First-principles data

Task: estimate the r2SCAN+D3(BJ) result for Sc6YGaO12 [R-3].
Answer: unit cell volume (hexagonal axes) 714.9 Å³ and number of formula units Z 3

Q: What does DFT-r2SCAN give for Gd3(BO3)S3 [P-1]?
A: The unit cell volume (20 atoms) is 338.8 Å³.

Task: estimate the DFT-PBEsol result for CePd2Zn3 [P6/mmm].
Answer: unit cell volume (6 atoms) 102.2 Å³ and volume per atom 17.03 Å³

Task: estimate the DFT-r2SCAN result for La3IrSi2 [Pnma].
Answer: volume of the conventional unit cell (24 atoms) 627.8 Å³

Task: estimate the DFT-PBEsol result for Pd2Pt2Ni7 [C2/m].
Answer: cell volume (Z = 2) 266.7 Å³

Task: estimate the r2SCAN+rVV10 result for TaVO5 [P2_12_12_1].
Answer: volume of the conventional unit cell 445.2 Å³ and number of formula units Z 4

Q: What does DFT-r2SCAN give for MoPd12Ga3 [P4/mmm]?
A: The unit cell volume (16 atoms) is 235.5 Å³.

Task: estimate the DFT-PBEsol result for Cs2K2OCl2 [I4/mmm].
Answer: unit cell volume 448.9 Å³ and number of formula units Z 2

Q: What does SevenNet-0+D3(BJ) (machine-learned potential) give for Pb2BiNbO6 [Amm2]?
A: The volume of the conventional unit cell is 341.7 Å³ and the number of atoms in the cell is 20.

Q: What does DFT-r2SCAN give for ZrCuH [P4/nmm]?
A: The cell volume is 73.20 Å³ and the number of formula units Z is 2.

Q: What does DFT-r2SCAN give for LiMoOsIn [F-43m]?
A: The conventional cell volume (16 atoms) is 243.6 Å³.

Task: estimate the r2SCAN+rVV10 result for Tl2RaBr8 [C2/m].
Answer: volume of the conventional unit cell (Z = 2) 823.0 Å³

Q: What does DFT-r2SCAN give for CdAtCl [C2]?
A: The unit cell volume (Z = 4) is 487.6 Å³ and the volume per atom is 40.63 Å³.

Task: estimate the rev-vdW-DF2 result for RuBiCl [P3m1].
Answer: cell volume 69.72 Å³, number of formula units Z 1 and volume per atom 23.24 Å³

Q: What does DFT-r2SCAN give for Li4IrO4 [I4/m] (remark: not the ground state)?
A: The volume of the conventional unit cell (18 atoms) is 187.4 Å³.

Q: What does PBE+D3(BJ) give for BiAsSe2Te [R3m]?
A: The volume of the conventional unit cell (hexagonal axes, 15 atoms) is 399.5 Å³.